Simulation summary

Within r2SCAN with HSE06 band edges, Mg vacancy in BaCa2MgSi2O8 in P-3 is found to have a (1-/2-) charge transition level above the VBM of 1.74 eV and a (1-/2-) charge transition level below the CBM of 5.19 eV.

C on As's site in CuAu-ordered Ga2SbAs in P-4m2 was studied in r2SCAN+rVV10 with HSE06 band edges, where its (0/1-) charge transition level above the VBM equals 0.02 eV and its (0/1-) charge transition level below the CBM equals 0.64 eV.